Simulation summary

r2SCAN gives Pd$_{2}$MgY [P4/mmm, No. 123] a unit cell volume of 74.84 Å³ and a number of formula units Z of 1. HSE12s+SOC predicts that As$_{3}$AlN$_{3}$Sb [Cm, No. 8] has a volume of the conventional unit cell of 261.1 Å³ and a number of atoms in the cell of 16. r2SCAN gives SnSO [Imma, No. 74] a conventional cell volume of 446.0 Å³ and a number of atoms in the cell of 24. r2SCAN predicts that CsTe$_{2}$O$_{6}$ [R$\bar{3}$m, No. 166] has a unit cell volume (hexagonal axes) of 847.3 Å³ and a number of formula units Z of 6. PBE predicts that PbSiC$_{2}$ [P3m1, No. 156] has a cell volume V (8 atoms) of 115.1 Å³. PBEsol gives Nb3O2N [P4/mmm] a unit cell volume (Z = 1) of 73.89 Å³. PBEsol gives ZrAu$_{3}$NaTe$_{4}$ [Ima2, No. 46] a cell volume of 1075 Å³ and a number of atoms in the cell of 36. PBEsol+D3(BJ) predicts that Li$_{3}$PO$_{4}$ (trilithium phosphate) [P$\bar{4}$3m, No. 215] has a unit cell volume (8 atoms) of 76.60 Å³ and a volume per atom of 9.575 Å³. PET-OMAD-S (machine-learned potential) predicts that GaIn$_{4}$AsSb$_{4}$ [R3m, No. 160] has a unit cell volume (hexagonal axes) of 963.1 Å³ and a number of formula units Z of 3. r2SCAN predicts that Ga$_{2}$Fe$_{3}$Mn$_{4}$ [P$\bar{1}$, No. 2] has a unit-cell volume of 240.5 Å³ and a number of atoms in the cell of 18. r2SCAN+rVV10 predicts that MnNaSb [Cmcm, No. 63] has a volume of the unit cell (Z = 4) of 286.3 Å³. PBE predicts that NiAl (nickel monoaluminide) [R$\bar{3}$m, No. 166] has a volume of the conventional unit cell (hexagonal axes, 6 atoms) of 75.64 Å³. PBEsol predicts that GaInCu$_{2}$Te$_{2}$Se$_{2}$ [Fmm2, No. 42] has a unit cell volume of 811.8 Å³, a number of atoms in the cell of 32 and a volume per atom of 25.37 Å³. PBEsol gives NbHf$_{4}$N$_{5}$ [R$\bar{3}$m, No. 166] a volume of the conventional unit cell (hexagonal axes, 30 atoms) of 334.6 Å³. r2SCAN+U gives MnOF [C2/m, No. 12] a volume of the conventional unit cell (12 atoms) of 133.8 Å³. vdW-DF-cx gives MoSiC$_{2}$ [P$\bar{4}$m2, No. 115] a volume of the unit cell (4 atoms) of 47.53 Å³.